First-principles data

Ti5Pt3 (Im-3m) | PET-OMAD-S (machine-learned potential) | volume of the conventional unit cell (Z = 2) 245.7 Å³
RbSrBiO3 (P-3) | DFT-r2SCAN | unit cell volume (Z = 2) 248.8 Å³
PbHg6S7 (R3m) | r2SCAN+D3(BJ) | conventional cell volume (hexagonal axes) 1130 Å³ | number of formula units Z 3 | volume per atom 26.91 Å³
Li2VNbO6 (Amm2) | SevenNet-0 (machine-learned potential) | volume of the conventional unit cell (20 atoms) 276.0 Å³ | volume per atom 13.80 Å³
TaW2MoS8 (Pmm2) | GFN1-xTB (tight binding) | conventional cell volume (12 atoms) 203.7 Å³ | volume per atom 16.97 Å³
NH4Ti(C2O4)2·2H2O (P6_422) | r2SCAN+U+rVV10 | unit cell volume 745.2 Å³ | number of formula units Z 3 | volume per atom 10.35 Å³
RhPt3Pd2 (P4/mmm) | r2SCAN-L | volume of the unit cell (Z = 1) 91.45 Å³ | volume per atom 15.24 Å³
TiNbVW (F-43m) | OFR2 | volume of the unit cell (16 atoms) 250.6 Å³
B2 CoGa | PET-MAD-S 1.6 (machine-learned potential) | volume of the conventional unit cell 22.87 Å³ | number of formula units Z 1
CsInBiH (P3m1) | DFT-PBEsol | cell volume V (Z = 1) 129.1 Å³
rubidium germanium chloride (RbGeCl3) (Cmcm) | PET-MAD-S 1.6 (machine-learned potential) | conventional cell volume 555.2 Å³ | number of formula units Z 4 | volume per atom 27.76 Å³
Pd2B (Pnnm) | DFT-r2SCAN | volume of the unit cell (6 atoms) 76.14 Å³
ordered Mg0.8Zn0.2Se (I-4m2) | DFT-PBEsol | unit cell volume (20 atoms) 507.2 Å³
LiNi3O4 (I4/mmm) | r2SCAN+U | cell volume V 139.7 Å³ | number of formula units Z 2
L10 PdPt (P4/mmm) | CHGNet 0.3.0 (machine-learned potential) | volume of the unit cell 31.11 Å³ | number of atoms in the cell 2 | volume per atom 15.55 Å³
Sr2CuO3 (Immm) | PET-OMAD-S (machine-learned potential) | cell volume (Z = 2) 170.2 Å³